compound & symmetry & system & functional & remark & result \\
\hline
Y8BP6 & Fm-3m & - & a learned potential, quasi-harmonic to first order, on a structure that the potential relaxed and DFT didn't & - & thermal expansion coefficient along the c axis at 300 K from a machine-learned potential 8.4 ppm/K \\
KYGeS4 & P21 & - & r²SCAN+rVV10 & - & single-crystal elastic constant C11 81.5 GPa; single-crystal elastic constant C12 15.4 GPa; single-crystal elastic constant C13 13.5 GPa; single-crystal elastic constant C22 75.0 GPa; single-crystal elastic constant C23 10.3 GPa; single-crystal elastic constant C33 43.2 GPa \\
In2MoO4(TeO3)2 & P21/c & Te on In's site, site 4e at 0.18 0.74 0.13 & r²SCAN+rVV10 with HSE06 band edges & further charges may be stable & zero-phonon energy for electron capture at a centre of charge +3 2.06 eV; reorganisation energy λ for electron capture by a centre of charge +3 1.05 eV; mean phonon energy ħω for electron capture at q = +3 48 meV; lower-bound Huang-Rhys factor for capture of an electron by the defect with charge +3 22.1; classical barrier for nonradiative electron capture in the +3 charge state 0.24 eV; emission maximum assuming radiative electron capture by a center of charge +3 1.01 eV \\
Rb4U3NpO12 & Im-3m & - & r²SCAN+U & - & magnitude of the U spin magnetic moment with spin-orbit coupling 0.87 μ_B; magnitude of the Np spin magnetic moment with spin-orbit coupling 1.76 μ_B \\
Sn3MoF9 & Cc & - & r²SCAN+U & - & closest Mo–F contact distance 2.06 Å; closest Sn–F contact distance 2.06 Å \\
Pb4S3Se & C2/m & - & AM05 & doubtful: the gap is so narrow that the bands may be inverted & average electron effective mass 0.13 m0 \\
SrCrF6 & Fm-3m & - & PET-OMat-S (machine-learned potential) & without LO-TO splitting & highest-frequency Γ mode without LO–TO splitting 631 cm-1 \\
LiMo6Cl13 & P-1 & - & r²SCAN+U & - & formation energy from the elements -0.96 eV/atom \\
NiRh2Ir & P4mm & - & r2SCAN meta-GGA & - & μ_Ni 0.50 μ_B; μ_Ir 0.07 μ_B \\
Sr3Ga3Al & C2/m & - & r2SCAN meta-GGA & metallic, and in good metals electrons carry most of the heat & Pugh ratio (K/G) 1.58; longitudinal elastic wave velocity (vl) 4.04 km/s; shear wave velocity 2.36 km/s; average sound velocity 2.62 km/s; characteristic Debye temperature Θ 257 K; minimum phonon thermal conductivity 0.53 W m-1 K-1 \\
Pr4N3 & R-3m & - & GGA-PBEsol & 4f moments left out & magnetic moment 0.06 μ_B/atom \\
Hf4Co2In3Ga2 & P2/m & - & r2SCAN meta-GGA & - & Fermi-level DOS including spin-orbit effects 0.32 per eV per atom \\
Te & Pm-3m & - & r²SCAN+rVV10 & - & mean net atomic charge of Te from Bader analysis 0.00 e \\
TaNbB4 & P6/mmm & (20-23) slab & r2SCAN meta-GGA & - & surface formation energy 2.18 J/m2 \\
Si39Ge31Te30 glass & - & - & r²SCAN+rVV10 & a learned potential made the glass & density 4.470 g cm⁻³; modulus of elasticity 56.994 GPa; mean coordination number 3.387; average distance between bonded atoms 2.487 Å; formation energy E_f 0.124 eV/atom \\
Ag2In2Se3S & C2 & nickel on the indium site & r²SCAN+rVV10, against HSE06's band edges & - & defect acceptor level above the valence band edge 0.68 eV; energy separation between the deepest defect level and the nearest band edge 0.49 eV \\
Fe6Ge2Si & P-62m & - & r²SCAN+DMFT at 600 K with a fixed double counting & - & magnetic-ion share of the DMFT DOS at the gap edge where that share is smaller (0 if gapless or if a wide band sets the gap) 0.00 %; site-averaged persistent magnetic moment μ_Fe in DMFT 1.39 μ_B \\
Pb5SnS6 & P-3m1 & - & GGA-PBEsol & - & formation energy from the elements -0.55 eV/atom \\
TaMo2N3 & P3m1 & - & r2SCAN meta-GGA & - & average volume per atom 10.3 Å^3/atom \\
TiNbSiC & P-6m2 & on the lattice of TiNbGaC & LDA (VWN) & - & theoretical VBM–CBM gap 0.00 eV \\
R32 Ni3Se2(01-12) on an I-42d AgInSe2(110) substrate & - & - & r²SCAN+rVV10 with HSE06 band edges & this method failed a lab check: a barrier's change between two metals on one substrate & electron Schottky barrier -0.16 eV; hole Schottky barrier 1.05 eV \\
C2H7AgN6O & P21/c & - & r²SCAN+rVV10 & - & me* at 16° from a 1.6 m0; electron effective mass at 16° from the normal to the ab plane 3.1 m0 \\
Cr5SiB2 & I4/mcm & - & r2SCAN meta-GGA & - & electric field gradient Vzz at Si 1.31 ×10²¹ V/m²; EFG asymmetry (Si) 0.00; electric field gradient Vzz at B 0.44 ×10²¹ V/m²; EFG asymmetry (B) 0.31; magnitude of the B quadrupole coupling constant 0.435 MHz; B NQR frequency ν_NQR (highest line) 0.221 MHz \\
V2Cu3 & I4/mmm & - & MACE-MPA-0 (machine-learned potential) & - & lowest zone-centre optic mode frequency (negative when imaginary) 98.17 cm-1 \\